DFT results

Al3Ca2Zn2 (space group C2/m) was studied in r2SCAN meta-GGA, where its energy above hull equals 71 meV/atom, its cohesive energy equals 2.83 eV/atom, its states at Fermi level equals 0.43 per eV per atom, its unenhanced Sommerfeld coefficient equals 7.07 mJ/(mol K²) and its density equals 3.36 g/cm³.
Ga2O8V3 (space group C2/c) was studied in r²SCAN+U, where its vibrational entropy (50 K) equals 8 J/(mol K), its vibrational entropy (100 K) equals 40 J/(mol K), its vibrational entropy (200 K) equals 127 J/(mol K), its vibrational entropy (298 K) equals 211 J/(mol K), its vibrational entropy (600 K) equals 400 J/(mol K) and its vibrational entropy (1000 K) equals 556 J/(mol K).
Within PBEsol+DMFT, Fe6GaGe (space group P-6m2) is found to have an electronic heat capacity coefficient γ of 204.64 mJ/(mol K²).
Within r2SCAN meta-GGA, CoGaIrZr (space group F-43m) is found to have an energy above hull of 35 meV/atom, a cohesive energy of 5.76 eV/atom, a states at Fermi level of 0.29 per eV per atom, an unenhanced Sommerfeld coefficient of 2.76 mJ/(mol K²), a density of 11.31 g/cm³ and a formation energy with spin-orbit coupling of -0.656 eV/atom.
Within r2SCAN meta-GGA, CNNbTi (space group P4/mmm) is found to have a lowest optical phonon at the zone centre (negative if imaginary) of 230.9 cm⁻¹, a mean linear thermal expansion coefficient at 300 K of 6.488 10⁻⁶/K, a thermal expansion coefficient across the c axis at 300 K of 6.161 10⁻⁶/K, a thermal expansion coefficient along the c axis at 300 K of 7.141 10⁻⁶/K, a mean Grüneisen parameter at 300 K of 1.956 and a heat capacity at constant pressure at 300 K of 76.28 J/(mol K).
Ta2VN3 (space group P-62c) was studied in PBEsol+DMFT, where its electronic heat capacity coefficient γ equals 2.520 mJ/(mol K²).
Mo2RhTa6 (space group C2/m) was studied in r2SCAN meta-GGA, where its energy above hull equals 0.0 meV/atom, its cohesive energy equals 7.45 eV/atom, its states at Fermi level equals 0.37 per eV per atom, its unenhanced Sommerfeld coefficient equals 7.92 mJ/(mol K²), its density equals 15.08 g/cm³ and its formation energy with spin-orbit coupling equals -0.297 eV/atom.
Within PBEsol+DMFT, CGaV3 (space group Pm-3m) (cell parameters taken from Ti3GaC) is found to have an electronic heat capacity coefficient γ of 56.15 mJ/(mol K²).
Within r2SCAN meta-GGA, Cr4Sc2Si5 (space group Ibam) is found to have an energy above hull of 3 meV/atom, a cohesive energy of 4.60 eV/atom, a states at Fermi level of 0.51 per eV per atom, an unenhanced Sommerfeld coefficient of 13.2 mJ/(mol K²) and a density of 4.81 g/cm³.
ZrMoSnS6 (space group P3m1) was studied in PBEsol+DMFT, where its electronic heat capacity coefficient γ equals 9.432 mJ/(mol K²).
Within r²SCAN+rVV10, Cl5NNd2Pr2 (space group C2/m) is found to have an energy above hull of 1 meV/atom, a states at Fermi level of 0.03 per eV per atom, an unenhanced Sommerfeld coefficient of 0.8 mJ/(mol K²) and a density of 5.06 g/cm³.
Within r2SCAN meta-GGA, Al2O3 (space group R-3) is found to have a lowest optical phonon at the zone centre (negative if imaginary) of 286.8 cm⁻¹, a mean linear thermal expansion coefficient at 300 K of 5.133 10⁻⁶/K, a thermal expansion coefficient across the c axis at 300 K of 5.235 10⁻⁶/K, a thermal expansion coefficient along the c axis at 300 K of 4.928 10⁻⁶/K, a mean Grüneisen parameter at 300 K of 1.099 and a heat capacity at constant pressure at 300 K of 79.00 J/(mol K). Measurements on Al2O3 (R-3c) find a heat capacity of 78 J/(mol K) (ceramic, 99% alumina). Measurements on Al2O3 (alumina) find a linear thermal expansion coefficient of 8.8 10⁻⁶/K (ceramic). Measurements on Al2O3 (phase not stated) find a Grüneisen parameter of 1.27. Measurements on Al2O3 (sapphire, R-3c) find a linear thermal expansion coefficient of 7.5 10⁻⁶/K (in the basal plane). Measurements on Al2O3 (α, R-3c) find a linear thermal expansion coefficient of 8 10⁻⁶/K (single crystal, along c, 298 to 573 K).
TiBr2Cl (space group Amm2) was studied in PBEsol+DMFT, where its electronic heat capacity coefficient γ equals 16.260 mJ/(mol K²).
Hf2InC MAX phase (space group P63/mmc) was studied in PBEsol with spin–orbit coupling, where its electron phonon coupling lambda equals 0.16, its three lowest branches share of lambda equals 15 %, its superconducting temperature equals 0.00 K, its superconducting temperature anisotropic equals 0.00 K, its Sommerfeld coefficient with phonon enhancement equals 2.7 mJ/(K² mol of formula units) and its states of both spins at Fermi level equals 0.25 per eV per atom. In experiments on it, the Sommerfeld coefficient is 3.4 mJ/(mol K²) (211 MAX phase, low-temperature heat capacity).
Within PET-OMAD-S (machine-learned potential), SSeSi (space group I212121) is found to have a lowest optical phonon at the zone centre (negative if imaginary) of 63.68 cm⁻¹, a mean linear thermal expansion coefficient at 300 K of 21.50 10⁻⁶/K, a mean Grüneisen parameter at 300 K of 0.940, a heat capacity at constant pressure at 300 K of 65.43 J/(mol K) and an entropy at 298.15 K of 86.85 J/(mol K).
Within r2SCAN meta-GGA, Mg3S2Se (space group Cc) is found to have a vibrational entropy (50 K) of 15.0 J/(mol K), a vibrational entropy (100 K) of 48.0 J/(mol K), a vibrational entropy (200 K) of 114.0 J/(mol K), a vibrational entropy (298 K) of 164.4 J/(mol K), a vibrational entropy (600 K) of 262.2 J/(mol K) and a vibrational entropy (1000 K) of 337.2 J/(mol K).